Calculated properties

## Ca2AgPt3 intermetallic [R-3m]
HISS results
remark: without LO-TO splitting
highest optical phonon frequency at Γ: 232 cm^-1

## RbCuHfSe2S [Cmcm]
r2SCAN meta-GGA results
mean onsite force constant of the rubidium atoms: 31 N/m
mean onsite force constant of the copper atoms: 73 N/m
mean onsite force constant of the hafnium atoms: 131 N/m
mean onsite force constant of the selenium atoms: 116 N/m
mean onsite force constant of the sulfur atoms: 126 N/m

## Zr4In2N (zirconium indium nitride) [I4_1/amd]
r2SCAN meta-GGA results
bulk modulus K: 123 GPa

## Zr9Mo4P (zirconium molybdenum phosphide) [P6_3/mmc]
r2SCAN meta-GGA results
worst-axis resistivity scaling figure of merit ρ_0 × λ: 43.6 ×10⁻¹⁶ Ω m²

## MoB3 (molybdenum boride) [R-3m], (01-12) surface plane
r2SCAN meta-GGA results
surface energy γ: 2.77 J/m^2

## Ca2TiGeO6 [P4/mmm]
r2SCAN meta-GGA results
average electron effective mass: 1.80 m_0

## TiRhCo2 intermetallic [P4/mmm]
r2SCAN+rVV10 results
electronic density of states near the Fermi level (within about 0.4 eV): 1.104 states/eV per atom

## MgHf2Rh4Sn intermetallic [R-3m]
r2SCAN meta-GGA results
optical reflectivity R at 450 nm: 42 %
optical reflectivity R at 550 nm: 38 %
optical reflectivity R at 633 nm: 46 %
optical reflectivity R at 650 nm: 47 %

## CrIr8 intermetallic [I4/mmm]
r2SCAN meta-GGA results
number of electrons in occupied 3d states per Cr atom: 5.0
occupied Cr 3d band center relative to the Fermi level: -2.42 eV
number of electrons in occupied 5d states per Ir atom: 7.8
occupied Ir 5d band center relative to the Fermi level: -3.83 eV

## Ca2(BO3)Cl [P2_1/c]
r2SCAN with spin–orbit coupling results
spin-orbit-induced spin splitting in the valence band: 0.00 meV
k-linear spin-splitting coefficient of the valence band: 0.00 eV Å
spin-orbit-induced spin splitting in the conduction band: 0.00 meV
k-linear conduction-band spin-splitting coefficient: 0.00 eV Å

## Ti2ZnN MAX phase
r2SCAN meta-GGA results
optical reflectivity R at 450 nm: 52 %
optical reflectivity R at 550 nm: 47 %
optical reflectivity R at 633 nm: 53 %
optical reflectivity R at 650 nm: 54 %

## Y3Cu4Ge2Si2 [Immm]
r2SCAN meta-GGA results
CIELAB lightness L*: 74
color coordinate a*: 2
colour coordinate b*: -1
chroma in the CIE L*a*b* colour space: 2

## CrCoRuGe (chromium cobalt ruthenium germanide) [F-43m]
r2SCAN with spin–orbit coupling results
m_L(Cr) with spins along the a direction: -0.009 μ_B
m_L(Co) with spins along the a direction: 0.029 μ_B
m_L(Ru) with spins along the a direction: 0.025 μ_B

## MnNbO4 [Pm]
r2SCAN+U shifted to the HSE06 gap results
n (λ = 589 nm, E at 33° to a): 2.15
refractive index n for 589 nm light polarised at 40° to the c axis: 2.29
n_b(589 nm): 2.49

## Ba2InNpO6 [Fm-3m]
r2SCAN meta-GGA results
nearest-neighbour Np–O distance: 2.13 Å
nearest-neighbour In–O distance: 2.16 Å
nearest-neighbour Ba–O distance: 3.03 Å

## BaMg5Si3 (barium magnesium silicide) [Cmcm]
HSE06 with spin–orbit coupling results
intrinsic charge-carrier density (n_i, 300 K): 3.6e+18 cm^-3
intrinsic charge-carrier density (n_i, 600 K): 2.1e+19 cm^-3
intrinsic charge-carrier density (n_i, 900 K): 5.2e+19 cm^-3